Simulation summary

Rh<sub>2</sub>Fr<sub>3</sub>H<sub>9</sub> in P6<sub>3</sub>/mmc, hexagonal by r²SCAN -> field gradient Vzz (Rh) -5.81 ×10²¹ V/m², field gradient's asymmetry (Rh) 0.00
AmFr<sub>2</sub>Cl<sub>8</sub> in C2/m, monoclinic by r²SCAN+rVV10 shifted to the HSE06 gap -> refractive index at 589 nm (at 31° from b) 1.85, refractive index at 589 nm (at 32° from c) 1.87, refractive index at 589 nm (at 34° from a) 2.29
chalcopyrite CdGeP<sub>2</sub>, native Ge interstitial by r²SCAN with HSE06 band edges (remark: further charges may be stable) -> unpaired electrons (charge +2) 0.00, unpaired electrons (charge +1) 1, unpaired electrons (charge 0) 0.00
Sn<sub>2</sub>Pd<sub>9</sub>Fe in P4/mmm, tetragonal by r²SCAN -> elastic constant (C11) 218 GPa, elastic constant (C12) 151 GPa, elastic constant (C13) 148 GPa, elastic constant (C33) 219 GPa, elastic constant (C44) 78.8 GPa, elastic constant (C66) 76.3 GPa
Cu2Al2SeSTe2 in C2 by r²SCAN+D3(BJ)-ATM -> energy of formation -0.60 eV per atom
VCo<sub>2</sub>Ge in Fm-3m, cubic by r²SCAN -> largest atomic moment 1.20 μB, magnetisation 0.75 T, size of the spin polarisation at Fermi level 100 %, lead of parallel spins over the best other order 94 meV per magnetic atom
Al<sub>5</sub>GaAg in P4/mmm, tetragonal, neutral vacant Ga site, periodic cell with 28 atoms by HSE -> density of states within about 0.4 eV of the Fermi level 0.352 states/eV per atom
anti-Ruddlesden–Popper Ba4As2O in I4/mmm, electrons by HSE06 with spin–orbit coupling -> Seebeck coefficient at 900 K (doping 1e+18 per cm³) -495 μV/K, Seebeck coefficient at 900 K (doping 1e+19 per cm³) -301 μV/K, Seebeck coefficient at 900 K (doping 1e+20 per cm³) -130 μV/K
ZnSe<sub>2</sub>O<sub>5</sub> in C2/c, monoclinic by r²SCAN -> mean Bader charge (Zn) 1.46 e, mean Bader charge (Se) 2.09 e, mean Bader charge (O) -1.13 e
Bi2TiO5 in Cmc21, at 300 K by r²SCAN -> median free path (heat carriers) 5.4 nm, median speed (heat carriers) 1.9 km/s, median lifetime (heat carriers) 3.5 ps
MnGe<sub>2</sub>O<sub>6</sub> in P4<sub>2</sub>/mnm, tetragonal by HSE -> theoretical least direct gap 3.20 eV, theoretical band gap with spin-orbit coupling 3.00 eV
RuW<sub>3</sub>V<sub>6</sub> in P2<sub>1</sub>/m, monoclinic by r²SCAN -> mean Bader charge (V) 0.67 e, mean Bader charge (W) -0.87 e, mean Bader charge (Ru) -1.42 e
In<sub>4</sub>SeS<sub>3</sub> in Pmn2<sub>1</sub>, orthorhombic by r²SCAN+rVV10 shifted to the HSE06 gap -> theoretical onset above band gap 0.47 eV, onset of direct absorption at 10 per μm 2.23 eV, direct absorption at 589 nm 3.3 per μm, efficiency of an ideal solar cell 0.5 μm thick by direct absorption 18.0 %
Pd<sub>5</sub>Ti<sub>4</sub> in P6<sub>3</sub>/mcm, hexagonal by r²SCAN -> energy of formation -0.52 eV per atom
La2Ti3O9 in P-1 by HSE -> electronic permittivity 4.35, refractive index 2.09, birefringence 0.120, reflectance below the gap 0.124, electronic polarisability 23.3 Å³ per formula unit
Eu<sub>2</sub>Zn<sub>2</sub>GeSn in P-6m2, hexagonal by PET-OMat-S (machine-learned potential) -> shear modulus (Hill average) 27.18 GPa, Young's modulus (Hill average) 66.26 GPa, elastic constant C11 106.5 GPa, elastic constant C12 23.74 GPa, elastic constant C13 31.56 GPa, elastic constant C33 32.00 GPa
IrNb<sub>2</sub>Te<sub>6</sub> in C2/m, monoclinic by r²SCAN+rVV10 -> theoretical band gap with spin-orbit coupling 0.00 eV
Cr<sub>3</sub>InSe<sub>3</sub> in P6<sub>3</sub>/m, hexagonal by r²SCAN -> distance to the next valence band of its spin 0.00 eV
Ni<sub>4</sub>Ca<sub>3</sub>As<sub>4</sub> in Pmmm, orthorhombic by r²SCAN -> states at the Fermi level 0.50 per eV per atom
iridium trifluoride (10-11) grown on hafnium germanate (001) by r²SCAN+rVV10 -> work of separation 0.969 J/m², shortest distance across 1.97 Å, interface dipole 1.03 eV
SnFeCu<sub>2</sub>S<sub>4</sub> in P-42m, tetragonal by r²SCAN -> largest spin moment within a sphere 3.21 μB
CoY<sub>3</sub>La in Pm-3m, cubic by r²SCAN -> mean Bader charge (La) 0.24 e, mean Bader charge (Y) 0.98 e, mean Bader charge (Co) -3.19 e
Ce<sub>2</sub>SiO<sub>4</sub>Te in Pbcm, orthorhombic by r²SCAN+U shifted to the HSE06 gap -> refractive index at 589 nm (along a) 2.38, refractive index at 589 nm (along b) 2.35, refractive index at 589 nm (along c) 2.32
BaLaCuTeSe2 in Cmcm by r²SCAN+rVV10 -> gap slope with pressure 6.8 meV/GPa, theoretical gap slope with log volume -0.25 eV, theoretical least direct gap slope with log volume -0.72 eV, hydrostatic bulk modulus 36.8 GPa